First-principles data

At the r²SCAN level, AlGd3O (#115) shows a unit cell volume of 109.4 Å³ and a number of atoms in the cell of 5.
At the GGA-PBEsol level, SrCs2S2O8 (#166) shows a unit cell volume (hexagonal axes) of 638.8 Å³, a number of formula units Z of 3 and a volume per atom of 16.38 Å³.
According to r²SCAN, Nb8Ti2Te3Se13 (#156) has a unit cell volume of 561.6 Å³ and a number of formula units Z of 1.
According to r²SCAN, Sn2Ge3Se5 (Immm) has a unit cell volume of 484.3 Å³ and a number of formula units Z of 2.
According to r²SCAN, Cd2BaF6 (#71) has a unit cell volume of 271.8 Å³ and a number of formula units Z of 2.
At the MACE-MPA-0 (machine-learned potential) level, Si2Ni (#225) shows a unit cell volume (12 atoms) of 161.6 Å³ and a volume per atom of 13.47 Å³.
According to GGA-PBEsol, TiSi4C5 (Imm2) has a unit cell volume (Z = 2) of 216.6 Å³.
At the GFN1-xTB (tight binding) level, Ga3InAl2P6 (#8) shows a unit cell volume of 558.5 Å³, a number of atoms in the cell of 24 and a volume per atom of 23.27 Å³.
According to MEAM (force field), NiFe5Mn2 (#99) has a unit cell volume of 94.48 Å³ and a number of atoms in the cell of 8.
According to r²SCAN, Ga4Au4Ag3 (#2) has a unit cell volume of 190.3 Å³ and a number of formula units Z of 1.
According to GGA-PBEsol, NbTi2C2 (#15) has a unit cell volume of 245.0 Å³ and a number of formula units Z of 4.
According to PET-MAD-S 1.6 (machine-learned potential), Hg5MgS6 (#21) has a unit cell volume of 613.2 Å³ and a number of formula units Z of 2.
At the GGA-PBEsol level, ordered InP0.25As0.75 (#12) shows a unit cell volume (16 atoms) of 352.0 Å³.
At the GGA-PBEsol level, ordered Mg0.5Cd0.5Te (#160) shows a unit cell volume (hexagonal axes) of 405.5 Å³, a number of atoms in the cell of 12 and a volume per atom of 33.80 Å³.
At the r2SCAN+U level, 9R-barium manganite shows a unit cell volume (hexagonal axes, 45 atoms) of 584.1 Å³.
According to GGA-PBE, AlCuCs2Br6 (#5) has a unit cell volume of 957.6 Å³, a number of formula units Z of 2 and a volume per atom of 47.88 Å³.